Br6 Li2 U1 [P3̄1c], freestanding sheet, 1L; rVV10 (remark: not the ground state; doubtful); energy of cleavage: 0.24 J m-2
Ni2 Si2 Tm1 [I4/mmm]; DFT-r2SCAN; main component Vzz of the EFG tensor at Ni: 0.21 ×10²¹ V/m²; asymmetry parameter η of the Ni EFG tensor: 0.00; unsigned quadrupole coupling constant (QCC) of Ni: 0.822 MHz; highest NQR transition frequency for Ni: 0.411 MHz; main component Vzz of the EFG tensor at Si: 1.82 ×10²¹ V/m²; asymmetry parameter η of the Si EFG tensor: 0.00
Ag7 Al1 Au3 [P3m1]; DFT-r2SCAN; CIELAB lightness: 92; color coordinate a*: -2; CIE 1976 b* coordinate: 13; chroma (C*ab): 13
MgTiSn(PO4)3 [R3c]; r²SCAN+U shifted to the HSE06 gap; refractive index extrapolated to infinite wavelength: 1.67; optical dielectric constant: 2.78; 589 nm refractive index: 1.69; long-wavelength Δn: 0.016; birefringence Δn at 589 nm: 0.015; energy at which direct absorption first reaches 1 per micrometre: 2.97 eV